LiNb10O18 (P21/c)
functional: r2SCAN meta-GGA
mean Bader charge (Li): 0.96 e
mean Bader charge (Nb): 2.15 e
mean Bader charge (O): -1.25 e